optB88-vdW run on trigonal TiSnPtSe6 (No. 156), +3.6% biaxial strain in the (0001) plane, other dimensions held finished: N(E) within ~0.2 eV of E_F = 0.333 states/eV per atom, strain energy = 26.47 meV/atom, mean in-plane stress (negative in compression) = 4.665 GPa
MS-B86bl run on rhombohedral C3Si7 (No. 160) finished: N(E) within ~0.2 eV of E_F = 0.237 states/eV per atom
r²SCAN run on PdNi2Ge2 (Pm), (010) surface, 9.2 Å film finished: N(E) within ~0.2 eV of E_F = 0.532 states/eV per atom
WC run on tetragonal CdCu (No. 123) finished: N(E) within ~0.2 eV of E_F = 0.254 states/eV per atom, average Fermi velocity = 13.76 10⁵ m/s
r²SCAN run on CoB (P63/mmc) finished: N(E) within ~0.2 eV of E_F = 0.184 states/eV per atom, average Fermi velocity = 5.468 10⁵ m/s
r²SCAN run on tetragonal ZrTiSi (No. 139) finished: N(E) within ~0.2 eV of E_F = 0.905 states/eV per atom, Voigt–Reuss–Hill shear modulus = 67.89 GPa, aggregate Young's modulus Y (VRH) = 174.7 GPa, elastic constant C11 = 179.4 GPa, elastic constant C12 = 134.0 GPa, elastic constant C13 = 77.42 GPa
r²SCAN+SOC run on tetragonal BaZrPt (No. 129) finished: N(E) within ~0.2 eV of E_F = 0.948 states/eV per atom
r²SCAN+SOC run on rhombohedral SrCu4Sb2 (No. 166) finished: N(E) within ~0.2 eV of E_F = 0.265 states/eV per atom
WC run on cubic TiTa2Mo (No. 216) finished: N(E) within ~0.2 eV of E_F = 1.516 states/eV per atom, average Fermi velocity = 4.517 10⁵ m/s
GGA-PBEsol run on rhombohedral In4PNSb2 (No. 160) finished: N(E) within ~0.2 eV of E_F = 0.196 states/eV per atom
HSE06 run on tetragonal ordered Hf0.5Ti1.5P (No. 107) finished: N(E) within ~0.2 eV of E_F = 0.381 states/eV per atom, Voigt–Reuss–Hill shear modulus = 89.30 GPa, aggregate Young's modulus Y (VRH) = 227.5 GPa, elastic constant C11 = 247.3 GPa, elastic constant C12 = 142.3 GPa, elastic constant C13 = 97.52 GPa
BEEF-vdW run on tetragonal Ti5ZnCd2 (No. 139) finished: N(E) within ~0.2 eV of E_F = 1.096 states/eV per atom
r²SCAN+SOC run on trigonal NbRuMo4 (No. 156) finished: N(E) within ~0.2 eV of E_F = 0.743 states/eV per atom
HSE06 run on rhombohedral CaGe2P2 (No. 166), -1.6% biaxial strain in the (0001) plane finished: N(E) within ~0.2 eV of E_F = 0.063 states/eV per atom
HSE06+D3(BJ) run on tetragonal Pd5SnTe2 (No. 139), sheet, 1 layer finished: N(E) within ~0.2 eV of E_F = 0.323 states/eV per atom
GGA-PBEsol run on Ti2TaAl3 (Cmmm), -1.2% uniaxial strain along [100] finished: N(E) within ~0.2 eV of E_F = 0.676 states/eV per atom, strain energy = 0.889 meV/atom, uniaxial stress (tension positive) = -1.208 GPa
HSE06 run on tetragonal Fe5Pt4Mn (No. 123) finished: N(E) within ~0.2 eV of E_F = 0.401 states/eV per atom, spin polarization near the Fermi level = -50.60 %, largest atomic spin magnetic moment = 3.947 Bohr magnetons
r²SCAN+SOC run on monoclinic Pd8AgZn2(1 0 0) (No. 12), 19.6 Å film finished: N(E) within ~0.2 eV of E_F = 0.739 states/eV per atom
GGA-PBEsol run on Mg3Y3AgZn2 (P-62m), (10-10) surface, 19.4 Å film finished: N(E) within ~0.2 eV of E_F = 1.048 states/eV per atom
HSE06 run on tetragonal RuIr2 (No. 139) finished: N(E) within ~0.2 eV of E_F = 0.643 states/eV per atom, average Fermi velocity = 8.149 10⁵ m/s
GGA-PBEsol run on CoGe2, (100) film, about 7 Å thick finished: N(E) within ~0.2 eV of E_F = 0.570 states/eV per atom
MS-B86bl run on orthorhombic Y2MnCuSi4 (No. 38) finished: N(E) within ~0.2 eV of E_F = 0.457 states/eV per atom, spin polarization near the Fermi level = -28.03 %, largest atomic spin magnetic moment = 2.135 Bohr magnetons
GGA-PBEsol run on cubic LiO (No. 216) finished: N(E) within ~0.2 eV of E_F = 1.855 states/eV per atom, average Fermi velocity = 1.670 10⁵ m/s, structural energy difference relative to the P63/mmc form = 748.8 meV/atom
MS2 run on tetragonal CaCu2In (No. 123) finished: N(E) within ~0.2 eV of E_F = 0.392 states/eV per atom, average Fermi velocity = 7.737 10⁵ m/s
optPBE-vdW run on trigonal HfZrNbTe6 (No. 156) finished: N(E) within ~0.2 eV of E_F = 0.480 states/eV per atom
r²SCAN+SOC run on Cr3Pd (Pm-3n), on the lattice of V3Pd (remark: doubtful) finished: N(E) within ~0.2 eV of E_F = 0.717 states/eV per atom
GGA-PBEsol run on rhombohedral Sc4CoCu2Ga (No. 166) finished: N(E) within ~0.2 eV of E_F = 0.623 states/eV per atom, Voigt–Reuss–Hill shear modulus = 45.76 GPa, aggregate Young's modulus Y (VRH) = 119.5 GPa, elastic constant C11 = 164.7 GPa, elastic constant C12 = 82.94 GPa, elastic constant C13 = 59.42 GPa
vdW-DF-C09 run on monoclinic TiRhZn (No. 15) finished: N(E) within ~0.2 eV of E_F = 0.624 states/eV per atom
GGA-PBEsol run on tetragonal SrMgPdGe2 (No. 119) finished: N(E) within ~0.2 eV of E_F = 0.334 states/eV per atom, Voigt–Reuss–Hill shear modulus = 42.87 GPa, aggregate Young's modulus Y (VRH) = 107.5 GPa, elastic constant C11 = 119.4 GPa, elastic constant C12 = 38.23 GPa, elastic constant C13 = 51.16 GPa
LDA (VWN) run on tetragonal Pt5AlSi (No. 123) finished: N(E) within ~0.2 eV of E_F = 0.468 states/eV per atom
r²SCAN run on Li2CdSb (Fm-3m) finished: N(E) within ~0.2 eV of E_F = 0.261 states/eV per atom
WC run on tetragonal Mn2Ir3Zn (No. 123) (remark: not the ground state) finished: N(E) within ~0.2 eV of E_F = 0.874 states/eV per atom, spin polarization near the Fermi level = 9.27 %, largest atomic spin magnetic moment = 0.775 Bohr magnetons